Compound & Symmetry & System & Functional & Remark & Result \\
\hline
Na3AuC4N4 & R3c & - & r²SCAN0 & - & theoretical minimum vertical band gap 6.677 eV \\
C17H21N & P-1 & - & r²SCAN + spin-orbit coupling & - & electronic band gap at the r2SCAN+SOC level 3.84 eV \\
La2PtZn & P21/m & - & r2SCAN & - & unscreened plasma frequency 3.35 eV; r.m.s. Fermi speed 4.08 ×10⁵ m/s; resistivity–mean free path product (ρλ) 19.0 ×10⁻¹⁶ Ω m²; smallest intraband plasma frequency 3.19 eV; highest plasma frequency ωp in any direction 3.57 eV; resistivity scaling figure of merit ρλ for the best axis 16.9 ×10⁻¹⁶ Ω m² \\
SrHf0.875Zr0.125O3 & Pnma & randomly mixed alloy & r2SCAN & - & mixing enthalpy ΔH_mix 0.1 meV per atom; solid-solution interaction parameter W 0.005 eV per shared site; density ρ 7.36 g cm⁻³; departure of the cell volume from Vegard's law (positive if larger) 0.0 % \\
NpCl5 & I4/m & - & r²SCAN+rVV10 & - & hull distance 36 meV per atom; cohesive energy per atom 3.74 eV per atom; density ρ 3.97 g cm⁻³; SOC-corrected formation energy -1.848 eV per atom \\
AlAsO3 & R-3 & - & the study of doping limits (r²SCAN+rVV10, against HSE06's band edges) & - & upper limit of the Fermi level under n-type doping, measured down from the CBM 1.45 eV; p-type Fermi-level pinning energy above the valence-band maximum 0.50 eV; doping limit (lesser of n-type and p-type) 0.50 eV \\
TiMoGa6 & P4/mmm & - & r2SCAN & - & magnetic moment per atom 0.0 μ_B/atom \\
AlRuSbS2 & Pca21 & - & r²SCAN+rVV10 & - & density ρ 5.63 g cm⁻³; energy above the convex hull of competing phases 161 meV per atom; cohesive energy per atom 4.56 eV per atom \\
film of hcp Er (0001) on body-centered cubic W (110) & - & - & r²SCAN+rVV10 & - & interface separation energy 3.73 J/m^2; shortest distance across the interface 2.81 Å; work function of Er minus that of W -1.65 eV \\
Ru2AlGe & P4/mmm & Mössbauer hyperfine parameters of 99Ru & r2SCAN & - & Ru IS vs. Ru metal -0.53 mm/s; nuclear quadrupole coupling constant of ruthenium -0.24 mm/s; zz component of the Ru electric-field-gradient tensor in its principal axis system -3.11 ×10²¹ V/m²; electric field gradient asymmetry η at the ruthenium nucleus 0.12 \\
cubic MgTe2 (110) on tetragonal CuInSe2 (110) & - & - & r²SCAN+rVV10 with HSE06 band edges & - & VBO (MgTe2 relative to CuInSe2) 0.0493 eV; CBO (MgTe2 relative to CuInSe2) 1.05 eV \\
KNaSrCaBr6 & R3 & - & AM05 & - & theoretical Eg 4.6 eV \\
Al3NPAs & Imm2 & under biaxial strain of -2% in the (001) plane & r2SCAN & - & average volume per atom 17 Å³ per atom \\
FePd5Au6 & Immm & - & r2SCAN & - & density of states at the Fermi level with spin-orbit coupling 0.51 per eV per atom \\
Cs3TlAu6S5 & P31m & - & r²SCAN+rVV10 shifted to the HSE06 gap & - & n⊥c (λ = 589 nm) 2.48; refractive index along the c axis at 589 nm 2.25 \\
HfCoNiGa & F-43m & - & HSE06 & - & theoretical energy gap for one spin direction 1.17 eV \\
PbTi3O7 & P21/m & interstitial Ti & r²SCAN with HSE06 band edges & further charges may be stable & photoluminescence linewidth at room temperature for recombination of a valence-band hole with the defect in charge state +3 0.59 eV \\
Au5In4Ge & P1 & - & r2SCAN & - & DOS at EF 0.33 per eV per atom \\
WRuSiGe3 & Cm & - & PBEsol & - & compression modulus 184 GPa \\
NiAl4Sn & P4/mmm & - & HSE06 & - & compression modulus 86 GPa \\
VFeIrNi & Pmmm & ε_biax = +1% in the (001) plane, all other strains zero & LDA & doubtful & D(E) averaged from about 0.2 eV below to about 0.2 eV above EF 0.662 states/eV per atom; average band velocity magnitude at EF 3.042 10⁵ m/s; spin polarization near the Fermi level -39.25 %; maximum spin magnetic moment on a single atom 1.921 Bohr magnetons \\
AgGaO2 & Pna21 & (010) surface, ending in O over AgGa, from the bulk band edges & HSE06 & - & surface EA 5.6 eV \\
Lu2MnSe4 & Fd-3m & at a temperature of 300 K & r²SCAN+rVV10 & - & cubic anharmonic force as a percentage of the harmonic force at classical thermal displacements 20; Γ_4ph as a percentage of Γ_total for heat-carrying phonons 10; Wigner coherence term as a percentage of total κL 4 \\
Y9Mg5Pt4 & P4/mmm & - & r2SCAN & - & lightness in the CIE L*a*b* color space 76; CIELAB a* 2; CIELAB yellow-blue coordinate b* 2; CIE 1976 a,b chroma 3 \\